We ran DFT-HSE06 on a samarium substitutional on aluminum in wurtzite AlSb (P63mc, No. 186) (remark: 4f levels left out) and found that its ε(-1/0) − Ev is 1.62 eV and its Ec − ε(-1/0) is 0.02 eV.

When an oxygen–zinc divacancy in wurtzite ZnO is calculated with DFT-HSE06 (remark: at or just beyond a band edge in HSE06), the ε(-2/0) − Ev is 2.60 eV and the Ec − ε(-2/0) is -0.07 eV.

We ran r²SCAN with HSE06 band edges on a praseodymium substitutional on cadmium in ordered Mg0.125Cd0.875O (P3m1, No. 156) (Wyck. 3d, x/a = 0.5, y/b = 0.5, z/c = 0.99) (remark: further charges may be stable; Its formation energy is below zero at every Fermi level, so either the crystal takes up this defect in bulk, or a competing phase that would limit it isn't listed; 4f levels left out) and found that its ε(0/+1) − Ev is 1.44 eV and its Ec − ε(0/+1) is 0.02 eV.

When a vacancy of In next to a vacancy of O in bixbyite In2O3 (Ia-3) is calculated with DFT-r2SCAN (remark: the host may rearrange around v_In–v_O(+2)), the ε(-1/+2) − Ev is 0.70 eV.

When a chlorine substitutional on selenium in PtSnSe (Pca21, No. 29) is calculated with DD-RSH-CAM (remark: further charges may be stable), the ε(0/+1) − Ev is 0.46 eV and the Ec − ε(0/+1) is 0.00 eV.

We ran r²SCAN+rVV10 with HSE06 band edges on C on O's site in HfMo2O8 (P-31c) (site 12i at 0.05 0.36 0.8) and found that its ε(+3/+4) − Ev is 2.33 eV, its Ec − ε(+3/+4) is 2.34 eV, its ε(-2/0) − Ev is 3.68 eV and its Ec − ε(-2/0) is 0.99 eV.

We ran r²SCAN with HSE06 band edges on an yttrium substitutional on strontium in SrAlF5 (P21/c, No. 14) (on the 4e position, fractional coordinates 0.26, 0.72, 0.54) and found that its ε(0/+1) − Ev is 8.78 eV, its Ec − ε(0/+1) is 1.04 eV, its ε(-1/0) − Ev is 9.69 eV and its Ec − ε(-1/0) is 0.13 eV.

When a tungsten substitutional on silicon in melt-quenched amorphous Si42.86N57.14 (at.%) (⟨…⟩ over sites) is calculated with DFT-HSE06 (remark: this method failed its lab check in oxides; a learned potential made the glass), the ε(-1/+1) − Ev is 2.31 eV and the Ec − ε(-1/+1) is 1.90 eV.

When a magnesium substitutional on scandium in monoclinic wolframite ScNbO4 is calculated with r²SCAN with HSE06 band edges (remark: further charges may be stable), the ε(0/+3) − Ev is 0.78 eV, the Ec − ε(0/+3) is 4.35 eV, the ε(-1/0) − Ev is 0.94 eV and the Ec − ε(-1/0) is 4.19 eV.

When Ba vacancy in Ba2Y2O5 (C2/m) is calculated with DFT-HSE06, the ε(-2/0) − Ev is 1.00 eV and the Ec − ε(-2/0) is 3.35 eV.

We ran DD-RSH-CAM on S vacancy in Ag2HgGeS4 (I-42m) and found that its ε(0/+2) − Ev is 0.95 eV and its Ec − ε(0/+2) is 0.61 eV.

When the complex formed by a carbon substitutional on oxygen and a tantalum substitutional on zirconium in m-ZrO2 is calculated with DFT-HSE06 (remark: the host may rearrange around C_O–Ta_Zr(+7); C_O–Ta_Zr(+7) may not be converged), the ε(+5/+7) − Ev is 2.02 eV and the Ec − ε(+5/+7) is 3.19 eV.

We ran DFT-HSE06 on a vacant oxygen site in corundum-type Mg4Ta2O9 (P-3c1, No. 165) (Wyck. 6f, x/a = 0.29, y/b = 0, z/c = 0.25) (remark: further charges may be stable) and found that its ε(+1/+2) − Ev is 3.41 eV, its Ec − ε(+1/+2) is 2.63 eV, its ε(0/+1) − Ev is 3.89 eV and its Ec − ε(0/+1) is 2.15 eV.

We ran r²SCAN with HSE06 band edges on a vacant oxygen site in LaCuOSe (P4/nmm, No. 129) (remark: further charges may be stable) and found that its ε(+1/+2) − Ev is 0.94 eV, its Ec − ε(+1/+2) is 1.78 eV, its ε(0/+1) − Ev is 1.91 eV and its Ec − ε(0/+1) is 0.80 eV.

We ran DFT-HSE06 on a vacant oxygen site in Sc11Nb3O24 (P1, No. 1) (1a (0.31, 0.76, 0.12)) (remark: further charges may be stable) and found that its ε(+1/+2) − Ev is 3.62 eV, its Ec − ε(+1/+2) is 0.91 eV, its ε(0/+1) − Ev is 4.14 eV and its Ec − ε(0/+1) is 0.38 eV.

We ran DFT-HSE06 on a boron substitutional on oxygen in Dy2O3 (Ia-3, No. 206) (remark: further charges may be stable; 4f levels left out) and found that its ε(+2/+3) − Ev is 3.61 eV, its Ec − ε(+2/+3) is 1.87 eV, its ε(0/+2) − Ev is 4.19 eV, its Ec − ε(0/+2) is 1.30 eV, its ε(-1/0) − Ev is 4.35 eV and its Ec − ε(-1/0) is 1.14 eV.

When the complex formed by antisite arsenic on the gallium sublattice and a silicon substitutional on gallium in zinc-blende GaAs is calculated with DFT-r2SCAN, the ε(+2/+3) − Ev is -0.11 eV and the ε(+1/+2) − Ev is 0.28 eV.

When Sr vacancy in SrBe2N2 (I4/mcm) is calculated with r²SCAN with HSE06 band edges (remark: further charges may be stable), the ε(-2/-1) − Ev is 0.80 eV and the Ec − ε(-2/-1) is 2.26 eV.

We ran DFT-r2SCAN on Y on Al's site next to Zr on Al's site in wurtzite AlN (P63mc) and found that its ε(0/+1) − Ev is 3.79 eV and its ε(-1/0) − Ev is 4.33 eV.

When Mg on Sc's site in Y3ScO6 (R-3) (site 3a at 0 0 0) is calculated with r²SCAN with HSE06 band edges, the ε(-1/0) − Ev is 1.05 eV and the Ec − ε(-1/0) is 5.16 eV.

We ran r²SCAN with HSE06 band edges on a cerium substitutional on germanium in zinc-blende Ge0.5Si0.5 and found that its ε(0/+1) − Ev is 0.49 eV, its Ec − ε(0/+1) is 0.61 eV, its ε(-1/0) − Ev is 0.55 eV and its Ec − ε(-1/0) is 0.55 eV.

When N on O's site in Bi6Ti3TeO18 (P1) (site 1a at 0.39 0.36 0.41) is calculated with DD-RSH-CAM, the ε(0/+1) − Ev is 1.89 eV, the Ec − ε(0/+1) is 2.51 eV, the ε(-1/0) − Ev is 2.15 eV and the Ec − ε(-1/0) is 2.25 eV.

We ran DD-RSH-CAM on a vacant germanium site in cubic Ca2Ge (remark: further charges may be stable) and found that its ε(+1/+2) − Ev is 1.00 eV, its Ec − ε(+1/+2) is 0.10 eV, its ε(0/+1) − Ev is 1.08 eV and its Ec − ε(0/+1) is 0.02 eV.

We ran DFT-HSE06 on the complex formed by a tungsten substitutional on indium and a vacant gallium site in InGaZnO4 (P2/m, No. 10) (chemically ordered alloy) (remark: W_In–v_Ga(0) can rearrange into a lower defect; W_In–v_Ga can rearrange into a lower defect) and found that its ε(0/+1) − Ev is 0.92 eV, its Ec − ε(0/+1) is 2.07 eV, its ε(-1/0) − Ev is 2.90 eV and its Ec − ε(-1/0) is 0.08 eV.

We ran DFT-HSE06 on a silicon substitutional on aluminum in ordered Ga0.5Al0.5N (Pmc21, No. 26) and found that its ε(0/+1) − Ev is 4.33 eV and its Ec − ε(0/+1) is 0.04 eV.

When interstitial aluminum in GaAl2As3 (Cc, No. 9) is calculated with DFT-HSE06 (remark: further charges may be stable), the ε(0/+1) − Ev is 2.04 eV and the Ec − ε(0/+1) is 0.04 eV.

We ran DFT-HSE06 on a fluorine substitutional on oxygen in ordered Mg0.25Cd0.75O (P-43m, No. 215) and found that its ε(0/+1) − Ev is 1.80 eV and its Ec − ε(0/+1) is 0.03 eV.

When Re on W's site in Zn2WO4 (C2/c) is calculated with r²SCAN with HSE06 band edges, the ε(-3/-2) − Ev is 1.57 eV.

We ran r²SCAN+rVV10 with HSE06 band edges on interstitial cadmium in ordered Cd0.5Zn0.5Se (P-4m2, No. 115) (remark: further charges may be stable) and found that its ε(0/+1) − Ev is 1.72 eV and its Ec − ε(0/+1) is 0.12 eV.

When F on S's site in Ca3SeS2 (P-3m1) is calculated with DFT-HSE06, the ε(0/+1) − Ev is 3.06 eV and the Ec − ε(0/+1) is 0.05 eV.

Measurements on SiC (4H, P63mc) find a defect level below the conduction band of 53 meV (for P, donor, hexagonal site, electrical measurements). Measurements on SiC (6H, P63mc) find a defect level below the conduction band of 0.085 eV (for P, donor). When P on Si's site in SiC (P3m1) (site 1b at 1/3 2/3 0.6) is calculated with DFT-HSE06, the ε(0/+1) − Ev is 2.58 eV and the Ec − ε(0/+1) is 0.05 eV.

When antisite arsenic on the sulfur sublattice in Na3AsS3 (P213, No. 198) is calculated with r²SCAN with HSE06 band edges, the ε(-1/0) − Ev is 1.59 eV and the Ec − ε(-1/0) is 1.84 eV.